{"compound": "Y5Sn3/SiGe (100) Schottky junction", "method": "r2SCAN with HSE06 band edges", "remark": "this method failed its lab check", "electron barrier [eV]": 0.48, "hole barrier [eV]": 0.55}
{"compound": "Fm-3m Pt(111) on I4/mmm RbAgO(110)", "method": "r2SCAN+rVV10 with HSE06 band edges", "remark": "this method failed a lab check: a barrier's change between two metals on one substrate", "electron barrier [eV]": 1.18, "hole barrier [eV]": 1.70}
{"compound": "Au/CdTe (001) Schottky junction", "method": "r2SCAN with HSE06 band edges", "remark": "this method failed a lab check: a barrier's change between two contacts on one III–V crystal; this method failed a lab check: a barrier's change between two nitrides or other such compounds on Si or Ge", "electron barrier [eV]": 0.428, "hole barrier [eV]": 0.815, "experimental value": "Au on CdTe: Schottky barrier for electrons 0.86 eV (300 K, n-type; average where reported values spread), Schottky barrier for holes 0.6 eV (single crystal, (100) face, as-deposited electroless contact, HNO3-HBr-tartaric acid etch and washing, photoemission current spectra)"}
{"compound": "Fm-3m Co2FeAl(111) on P-3m1 CaO2H2(0001)", "method": "r2SCAN+rVV10 with HSE06 band edges", "remark": "this method failed a lab check: a barrier's change between two metals on one substrate", "electron barrier [eV]": 2.19, "hole barrier [eV]": 3.95}
{"compound": "hexagonal MoN (11-20) on an orthorhombic BiNbO4 (010) substrate", "method": "r2SCAN+rVV10 with HSE06 band edges", "remark": "this method failed a lab check: a barrier's change between two metals on one substrate", "electron barrier [eV]": 1.10, "hole barrier [eV]": 3.04}
{"compound": "trigonal ZrTe2 (0001) on an orthorhombic PbZrO3 (011) substrate", "method": "r2SCAN+rVV10 with HSE06 band edges", "remark": "this method failed a lab check: a barrier's change between two metals on one substrate", "electron barrier [eV]": 2.07, "hole barrier [eV]": 1.47}
{"compound": "CuAl on diamond(110)", "method": "r2SCAN with HSE06 band edges", "remark": "this method failed its lab check", "electron barrier [eV]": 4.26, "hole barrier [eV]": 1.04}
{"compound": "Bi (01-12)/monolayer h-BN contact", "method": "r2SCAN+rVV10 with HSE06 band edges", "electron barrier [eV]": 2.85, "hole barrier [eV]": 2.771}
{"compound": "cubic ScAl3 (110) on a monoclinic ZrS3 (001) substrate", "method": "r2SCAN+rVV10 with HSE06 band edges", "remark": "this method failed a lab check: a barrier's change between two metals on one substrate", "electron barrier [eV]": 0.113, "hole barrier [eV]": 1.85}
{"compound": "PtSi(110) ∥ Si0.5Ge0.5(111) interface", "method": "r2SCAN", "remark": "an idealized interface; this method failed its lab check", "electron barrier [eV]": 0.67, "hole barrier [eV]": -0.08}
{"compound": "R-3m MoB2(10-14) on P-4m2 AlGaAs2(100) [zincblende (110)]", "method": "r2SCAN+rVV10 with HSE06 band edges", "remark": "this method failed a lab check: a barrier's change between two metals on one substrate", "electron barrier [eV]": 0.874, "hole barrier [eV]": 0.876}
{"compound": "Hf5Si3/Si (100) Schottky junction, with segregated Al", "method": "r2SCAN with HSE06 band edges", "remark": "this method failed its lab check", "electron barrier [eV]": 0.31, "hole barrier [eV]": 0.81}
{"compound": "P-3m1 PtSe2(0001) on Ia-3 Sc2O3(110)", "method": "r2SCAN+rVV10 with HSE06 band edges", "remark": "this method failed a lab check: a barrier's change between two metals on one substrate", "electron barrier [eV]": 3.62, "hole barrier [eV]": 2.07}
{"compound": "PdCu3 on In2AsP(110)", "method": "r2SCAN with HSE06 band edges", "remark": "this method failed its lab check", "electron barrier [eV]": 0.01, "hole barrier [eV]": 0.74}
{"compound": "cubic TaN (100) on an orthorhombic AlO2H (100) substrate", "method": "r2SCAN+rVV10 with HSE06 band edges", "remark": "this method failed a lab check: a barrier's change between two metals on one substrate", "electron barrier [eV]": 2.53, "hole barrier [eV]": 5.32}
{"compound": "tetragonal TiAl3 (101) on an orthorhombic Sr3GeO (100) substrate", "method": "r2SCAN+rVV10 with HSE06 band edges", "remark": "this method failed a lab check: a barrier's change between two metals on one substrate", "electron barrier [eV]": 0.66, "hole barrier [eV]": 0.00}
{"compound": "Nb3Os/InGaP2 (110) Schottky junction", "method": "r2SCAN with HSE06 band edges", "remark": "this method failed its lab check", "electron barrier [eV]": 0.96, "hole barrier [eV]": 0.78}
{"compound": "NiSi2 on GaP(110)", "method": "r2SCAN with HSE06 band edges", "remark": "this method failed a lab check: a barrier's change between two contacts on one III–V crystal; this method failed a lab check: a barrier's change between two nitrides or other such compounds on Si or Ge", "electron barrier [eV]": 1.23, "hole barrier [eV]": 1.00}
{"compound": "TaN (100)/monolayer WS2 contact", "method": "r2SCAN+rVV10 with HSE06 band edges", "remark": "this method failed a lab check: a barrier's change between two contacts, against spectra", "electron barrier [eV]": 0.365, "hole barrier [eV]": 1.702}
{"compound": "monoclinic TaAs2 (20-1) on a tetragonal AlInAs2 (100) [zincblende (110)] substrate", "method": "r2SCAN+rVV10 with HSE06 band edges", "remark": "this method failed a lab check: a barrier's change between two metals on one substrate", "electron barrier [eV]": 0.38, "hole barrier [eV]": 1.02}
{"compound": "orthorhombic W2C (010) on a tetragonal CaGeN2 (100) substrate", "method": "r2SCAN+rVV10 with HSE06 band edges", "remark": "this method failed a lab check: a barrier's change between two metals on one substrate", "electron barrier [eV]": 2.21, "hole barrier [eV]": 1.80}
{"compound": "Au (111)/ThO2 (110) (fluorite structure)", "method": "r2SCAN+rVV10 with HSE06 band edges", "electron barrier [eV]": 4.12}
{"compound": "Ru_Ni at the NiSi(010)/Si(001) interface", "system": "1.69 x 10^14 cm^-2", "method": "r2SCAN", "remark": "an idealized interface; this method failed its lab check", "electron barrier [eV]": 0.59, "hole barrier [eV]": 0.19}
{"compound": "La2Sn5 on Si(110)", "method": "r2SCAN with HSE06 band edges", "remark": "this method failed its lab check", "electron barrier [eV]": 0.72, "hole barrier [eV]": 0.40}